Simulation summary

r²SCAN gives La2YAu3 [Cmmm] a shortest Y–Au distance of 3.03 Å and a shortest La–Au distance of 3.19 Å. r²SCAN predicts that La2ScPd4Al3 [P-4m2] has a Pd 4d PDOS per atom integrated over occupied states of 9.3, a mean energy of the filled palladium 4d states measured from the Fermi level of -3.63 eV, an Al 3p PDOS per atom integrated over occupied states of 2.2 and a mean energy of the filled aluminum 3p states measured from the Fermi level of -2.41 eV.